Formula	Space group	Theory	Isochoric heat capacity C_V at T = 50 K [J/(mol K)]	Isochoric heat capacity C_V at T = 100 K [J/(mol K)]	Isochoric heat capacity C_V at T = 200 K [J/(mol K)]	Isochoric heat capacity C_V at T = 298 K [J/(mol K)]	Isochoric heat capacity C_V at T = 600 K [J/(mol K)]	Isochoric heat capacity C_V at T = 1000 K [J/(mol K)]
NaZr2(AsO4)3	R-3c	r2SCAN meta-GGA	67	157	270	329	407	432
In2Se2S	I4_1md, #109	r2SCAN+rVV10	50.5	85.0	110.5	117.5	123.0	124.0
Al2CrS4	P-1, #2	r2SCAN meta-GGA	23.8	72.1	130.9	152.6	168.7	172.2
SrZn2F6	P-31m, #162	r2SCAN meta-GGA	45.9	105.3	172.8	197.1	216.9	221.4
Ti3V2O9	C2/c, #15	r2SCAN+U	18	78	196	259	322	339
Na3SmBr6	R-3, #148	r2SCAN+rVV10	127	200	235	243	248	249
CoZrBr6	C2/c, #15	r2SCAN+U+rVV10	92.8	152.0	184.8	192.8	197.6	199.2
BaSb	P-6m2	r2SCAN+rVV10	30.8	43.4	48.2	49.0	49.6	49.8